Computed values

Crystal, Space group, Theory, Result
Au-Zn compound Au4Zn3, No. 139, r²SCAN, energy above hull (E_hull) 40 meV per atom; atomisation energy per atom 2.76 eV/atom; total DOS at the Fermi energy 0.28 per eV per atom; Sommerfeld parameter γ from the bare DOS at E_F 4.55 mJ/(mol K²); mass per unit volume 14.34 g cm⁻³; formation energy per atom including spin-orbit coupling -0.172 eV/atom
iron germanide Fe7Ge3, No. 12, r²SCAN, energy above hull (E_hull) 61 meV per atom; atomisation energy per atom 4.44 eV/atom; total DOS at the Fermi energy 0.51 per eV per atom; Sommerfeld parameter γ from the bare DOS at E_F 12.0 mJ/(mol K²); mass per unit volume 8.05 g cm⁻³
Sr2YbIrO6, P21/c, r²SCAN, energy above hull (E_hull) 0.0 meV per atom; atomisation energy per atom 5.50 eV/atom; total DOS at the Fermi energy 0.25 per eV per atom; Sommerfeld parameter γ from the bare DOS at E_F 5.8 mJ/(mol K²); mass per unit volume 7.84 g cm⁻³; formation energy per atom including spin-orbit coupling -2.549 eV/atom
Y-Ru-Zn compound Y2RuZn, No. 123, r²SCAN, energy above hull (E_hull) 45 meV per atom; atomisation energy per atom 4.35 eV/atom; total DOS at the Fermi energy 0.65 per eV per atom; Sommerfeld parameter γ from the bare DOS at E_F 6.12 mJ/(mol K²); mass per unit volume 6.86 g cm⁻³
Hf2Rh6B, Fm-3m, r²SCAN, energy above hull (E_hull) 0.0 meV per atom; atomisation energy per atom 6.64 eV/atom; total DOS at the Fermi energy 0.61 per eV per atom; Sommerfeld parameter γ from the bare DOS at E_F 12.96 mJ/(mol K²); mass per unit volume 12.85 g cm⁻³; formation energy per atom including spin-orbit coupling -0.912 eV/atom
Y-Zn-Al compound Y6Zn5Al, No. 65, r²SCAN, energy above hull (E_hull) 4 meV per atom; atomisation energy per atom 3.37 eV/atom; total DOS at the Fermi energy 0.86 per eV per atom; Sommerfeld parameter γ from the bare DOS at E_F 24.4 mJ/(mol K²); mass per unit volume 5.38 g cm⁻³
Ni2ZnGa2, P-3m1, r²SCAN, energy above hull (E_hull) 29 meV per atom; atomisation energy per atom 3.64 eV/atom; total DOS at the Fermi energy 0.36 per eV per atom; Sommerfeld parameter γ from the bare DOS at E_F 4.30 mJ/(mol K²); mass per unit volume 7.93 g cm⁻³
Y7Co2S2, Imm2, r²SCAN, energy above hull (E_hull) 68 meV per atom; atomisation energy per atom 4.83 eV/atom; total DOS at the Fermi energy 0.58 per eV per atom; Sommerfeld parameter γ from the bare DOS at E_F 15.1 mJ/(mol K²); mass per unit volume 5.08 g cm⁻³
Gd4C2Br3, No. 62, r²SCAN, energy above hull (E_hull) 0.0 meV per atom; atomisation energy per atom 5.24 eV/atom; total DOS at the Fermi energy 0.19 per eV per atom; Sommerfeld parameter γ from the bare DOS at E_F 4.05 mJ/(mol K²); mass per unit volume 7.07 g cm⁻³
ScZnGaAl, Pmmm, r²SCAN, energy above hull (E_hull) 7 meV per atom; atomisation energy per atom 3.46 eV/atom; total DOS at the Fermi energy 0.27 per eV per atom; Sommerfeld parameter γ from the bare DOS at E_F 2.56 mJ/(mol K²); mass per unit volume 5.19 g cm⁻³
Fe-Co-Ir compound Fe3Co2Ir3, No. 47, r²SCAN, energy above hull (E_hull) 120 meV per atom; atomisation energy per atom 5.65 eV/atom; total DOS at the Fermi energy 0.59 per eV per atom; Sommerfeld parameter γ from the bare DOS at E_F 11.12 mJ/(mol K²); mass per unit volume 13.71 g cm⁻³; formation energy per atom including spin-orbit coupling -0.050 eV/atom
Ca-Pd-Bi compound Ca2Pd3Bi, No. 166, r²SCAN, energy above hull (E_hull) 85 meV per atom; atomisation energy per atom 3.81 eV/atom; total DOS at the Fermi energy 0.38 per eV per atom; Sommerfeld parameter γ from the bare DOS at E_F 5.28 mJ/(mol K²); mass per unit volume 7.97 g cm⁻³; formation energy per atom including spin-orbit coupling -0.656 eV/atom